Simulation summary

Within MACE-MPA-0 (machine-learned potential), a neutral Te-on-S antisite defect (next to 3 Hf) in HfSnS2Te2 in P3m1, No. 156 (24-atom cell, μi = μi(pure element)) (remark: doubtful: it includes the strain energy of another functional's geometry) is found to have an energy of formation of 1.32 eV.